First-principles data

formula & symmetry & theory & result \\
\hline
Cs2AgAuCl2Br4 & No. 139 & PBEsol & cell volume V (Z = 2) 628.4 Å³; volume per atom 31.42 Å³ \\
Ti3WCu3 & R3m & EAM (force field) & cell volume V (hexagonal axes) 328.2 Å³; number of formula units Z 3 \\